{"formula": "Nb2ZrC2", "sg": "Immm, No. 71", "xc": "the RPA on formation and cohesion (on r2SCAN's orbitals)", "cohesive energy E_coh from ACFDT-RPA [eV per atom]": 7.56}
{"formula": "Ta3GaSi", "sg": "Cmmm", "xc": "the RPA on formation and cohesion (on r2SCAN's orbitals)", "cohesive energy E_coh from ACFDT-RPA [eV per atom]": 6.76, "E_f (RPA) [eV per atom]": -0.48}